Calculated properties

GGA-PBEsol run on Sr2Rh in Fm-3m, (311) surface, 10.9 Å film (remark: doubtful: the cells may differ in a second way, such as a distortion that only some of them made, so their differences needn't come from the stated change) finished: density of states within about 0.2 eV of the Fermi energy = 0.690 states/eV per atom
MGGAC run on tetragonal ordered FeS0.25Te0.75 in P4mm, No. 99, biaxially strained by +4.5% in the (001) plane finished: density of states within about 0.2 eV of the Fermi energy = 0.829 states/eV per atom, spin polarization ratio near the Fermi energy = -29.87 %, largest local magnetic moment (spin contribution) = 2.973 μB
r²SCAN run on Sr2CoPtO6, (100) film, about 8 Å thick finished: density of states within about 0.2 eV of the Fermi energy = 0.364 states/eV per atom, spin polarization ratio near the Fermi energy = -0.46 %, largest local magnetic moment (spin contribution) = 2.620 μB
HSE run on LaScP2, (11-20) surface slab, roughly 12 angstroms thick, using the ordered phase's crystallographic axes finished: density of states within about 0.2 eV of the Fermi energy = 0.067 states/eV per atom
GGA-PBEsol run on TiPdGeSi in Pmn21, on the lattice of TiNiGeSi finished: density of states within about 0.2 eV of the Fermi energy = 0.345 states/eV per atom
optB88-vdW run on monoclinic NbWMoSe6 in Cm, No. 8 finished: density of states within about 0.2 eV of the Fermi energy = 0.422 states/eV per atom
r2SCAN+D3(BJ) run on monoclinic Cu3AsS3Se in Cm, No. 8 finished: density of states within about 0.2 eV of the Fermi energy = 0.110 states/eV per atom
WC run on orthorhombic TaWMo2As4 in Amm2, No. 38 finished: density of states within about 0.2 eV of the Fermi energy = 0.421 states/eV per atom
GGA-PBEsol run on Sc2NiGa2 in Amm2 finished: density of states within about 0.2 eV of the Fermi energy = 0.664 states/eV per atom
LDA (VWN) run on tetragonal WPtCd in P4/nmm, No. 129, biaxially strained by +3% in the (001) plane finished: density of states within about 0.2 eV of the Fermi energy = 0.563 states/eV per atom
r²SCAN run on Ca2Rh3Ni in R-3m, +1% uniaxial strain along [1-100] finished: density of states within about 0.2 eV of the Fermi energy = 0.817 states/eV per atom, total energy per atom referenced to zero strain = 0.732 meV atom⁻¹, longitudinal stress in uniaxial tension (+) or compression (−) = 1.443 GPa
HSE run on hexagonal NbAlCo in P63/mmc, No. 194, with the lattice vectors of NbRuCo (remark: doubtful: the cells may be in different spin or electronic states, so their differences needn't come from the stated change) finished: density of states within about 0.2 eV of the Fermi energy = 0.406 states/eV per atom
optPBE-vdW run on cubic ReRuFeAl in F-43m, No. 216 finished: density of states within about 0.2 eV of the Fermi energy = 0.975 states/eV per atom, average band velocity magnitude at EF = 2.036 10⁵ m/s, spin polarization ratio near the Fermi energy = 65.53 %, Hill-averaged shear modulus GH = 40.58 GPa, VRH-averaged elastic modulus E = 115.0 GPa, C11 = 239.9 GPa
r2SCAN+rVV10 run on tetragonal ThNiSi(110) surface in I41md, No. 109, 7.1 Å thick film finished: density of states within about 0.2 eV of the Fermi energy = 0.855 states/eV per atom
r²SCAN run on orthorhombic BaCuAgSnGe in Imm2, No. 44 finished: density of states within about 0.2 eV of the Fermi energy = 0.358 states/eV per atom
HSE run on MgLaSc2Pd4 in R-3m, (11-20) surface, 4.6 Å film finished: density of states within about 0.2 eV of the Fermi energy = 0.587 states/eV per atom
HSE run on rhombohedral Sr2AuZn in R3m, No. 160 finished: density of states within about 0.2 eV of the Fermi energy = 0.605 states/eV per atom, average band velocity magnitude at EF = 5.937 10⁵ m/s
r2SCAN+rVV10 run on tetragonal AlHfZn in I4mm, No. 107 finished: density of states within about 0.2 eV of the Fermi energy = 0.479 states/eV per atom, average band velocity magnitude at EF = 5.488 10⁵ m/s, free-carrier plasma energy averaged over all directions = 5.156 eV, Drude ħω_p (ab-plane component) = 5.834 eV, intraband plasma energy for polarisation parallel to the c axis = 3.416 eV, direction-averaged resistivity scaling figure of merit (ρ0λ) = 11.83 10⁻¹⁶ Ω m²
r2SCAN+rVV10 run on orthorhombic NiAgAl2 in Imm2, No. 44 finished: density of states within about 0.2 eV of the Fermi energy = 0.386 states/eV per atom, average band velocity magnitude at EF = 6.931 10⁵ m/s
HSE12s run on ZrN in P-62m, on the lattice of ZrO finished: density of states within about 0.2 eV of the Fermi energy = 0.287 states/eV per atom
BEEF-vdW run on tetragonal Nb7Cu in I4/mmm, No. 139 finished: density of states within about 0.2 eV of the Fermi energy = 1.084 states/eV per atom
AM05 run on tetragonal InSb in I41/amd, No. 141 finished: density of states within about 0.2 eV of the Fermi energy = 0.529 states/eV per atom
GGA-PBEsol run on hexagonal Ru2B3 in P63/mmc, No. 194 finished: density of states within about 0.2 eV of the Fermi energy = 0.189 states/eV per atom
vdW-DF3-opt2 run on monoclinic AlAsS2 in P2/c, No. 13, P = 6 GPa finished: density of states within about 0.2 eV of the Fermi energy = 0.157 states/eV per atom
vdW-DF run on rhombohedral Lu2Ru3Pt in R-3m, No. 166 finished: density of states within about 0.2 eV of the Fermi energy = 0.726 states/eV per atom
HSE run on Ag2Cu3, (101) surface slab, around 8 angstroms thick, outermost silver swapped out for iridium finished: density of states within about 0.2 eV of the Fermi energy = 0.393 states/eV per atom
r²SCAN run on Sc2InS in R3m, (11-20) surface, 5.3 Å film finished: density of states within about 0.2 eV of the Fermi energy = 0.750 states/eV per atom
HSE run on tetragonal LaCo2B2 in I4/mmm, No. 139, P = 6 GPa finished: density of states within about 0.2 eV of the Fermi energy = 0.270 states/eV per atom
optB88-vdW run on orthorhombic LaAgGa2Al in Imm2, No. 44 finished: density of states within about 0.2 eV of the Fermi energy = 0.255 states/eV per atom
EV93 run on orthorhombic TiNi3 in Pmmn, No. 59 finished: density of states within about 0.2 eV of the Fermi energy = 0.502 states/eV per atom
DFT-LDA run on Nb2V3Fe in R-3m, +1.6% biaxial strain in the (0001) plane, other dimensions held (remark: doubtful: the average over energy may be far from the value at the Fermi level itself, and can even change the other way) finished: density of states within about 0.2 eV of the Fermi energy = 0.971 states/eV per atom
r²SCAN run on cubic SbBi3 in Im-3m, No. 229 finished: density of states within about 0.2 eV of the Fermi energy = 0.536 states/eV per atom